Q: What does r2SCAN, harmonic give for Rb3AuSn4 (space group Pmmn)?
A: The ratio of the lowest phonon gap's upper edge to its lower (1 if there is no gap) by r2SCAN is 1.14, the zero-point energy by r2SCAN is 14.8 meV per atom and the vibrational entropy at 298 K by r2SCAN is 424.0 J/(mol K).